First-principles data

Crystal	Symmetry	Method	Remark	Energy relative to the composition-weighted average of Ta2Co3 and W2Co3 in their Fdd2 forms [meV/atom]
TaW3Co6	P1	HSE	doubtful: it includes the strain energy of another functional's geometry	-3.124